With DFT-r2SCAN, we obtain for Si2BAs in I-42d a net magnetic moment of 0.00 μB per atom.
Calculations on Cl vacancy in C4H2Cl2N4O2 in C2/c (site 8f at 0.16 0.24 0.36, in equilibrium with the phases into which the crystal would decompose) with r2SCAN+rVV10 with HSE06 band edges (remark: further charges may be stable) yield a formation energy with Fermi level at valence band top (charge +1) of 2.08 eV, a formation energy with Fermi level at valence band top (charge 0) of 2.60 eV and a formation energy with Fermi level at valence band top (charge -1) of 6.31 eV.
Calculations on Y3WO6(BO3) in P63 (at 600 K) with DFT-r2SCAN yield a frequency below which heat is carried (50%) of 55 cm-1 and a frequency below which heat is carried (90%) of 298 cm-1.
With DFT-HSE06, we obtain for Zn3Te2Se in Imm2 a theoretical band gap of 2.12 eV.
Calculations on Ga4C3 in R-3m with DFT-PBEsol yield a lowest optical phonon at the zone centre (negative if imaginary) of 95.12 cm⁻¹.
With r2SCAN+U, we obtain for Mg6NiCrO8 in P4/mmm a formation energy of -2.63 eV per atom.
Calculations on AgScTe2 in P-421m with r2SCAN+rVV10 yield a field gradient Vzz (Te) of -7.83 ×10²¹ V/m² and a field gradient's asymmetry (Te) of 0.69.
With TM, we obtain for NbWCo10 in P312 (at 1.5 GPa) a net magnetic moment of 0.97 μB per atom.
With revPBE, we obtain for rock-salt SrO in Fm-3m a bulk modulus of 78 GPa. When it is measured, the bulk modulus is 91 GPa.
Calculations on cubic Na3PSe4 in I-43m with DFT-r2SCAN yield a formation energy of -0.91 eV per atom.
Calculations on FeNiRh2 in I4/mmm with DFT-r2SCAN yield a mean Bader charge (Fe) of 0.71 e, a mean Bader charge (Ni) of 0.15 e and a mean Bader charge (Rh) of -0.43 e.
Calculations on LaMg6In6 in Immm with DFT-r2SCAN yield a unscreened plasma energy of free electrons of 4.50 eV, a least unscreened plasma energy over polarisations of 3.94 eV, a lowest plasmon of 11.41 eV, a plasmonic quality −ε1/ε2 at 633 nm of 0.61, a sunlight absorbed by an opaque piece of 26 % and a daylight through a 10 nm film of 15 %.
Calculations on Sr3LaH9 in Pmma with DFT-r2SCAN yield a net magnetic moment of 0.00 μB per atom.
Calculations on R-3c LaCuO3(01-12) on P-3m1 CaMg2Sb2(0001) with r2SCAN+rVV10 yield a shortest distance across of 1.93 Å and an interface dipole of 3.36 eV.
With r2SCAN+rVV10, we obtain for ordered BeSe0.5S0.5 in P-4m2 a net magnetic moment of 0.00 μB per atom.
Calculations on K3AgTe4 in Immm with r2SCAN+rVV10 yield a plasma frequency of 4.16 eV, a rms Fermi velocity of 9.36 ×10⁵ m/s, a resistivity times mean free path of 30.8 ×10⁻¹⁶ Ω m², a lowest plasma frequency of 0.25 eV, a highest plasma frequency of 7.17 eV and a resistivity times mean free path along best axis of 10.6 ×10⁻¹⁶ Ω m².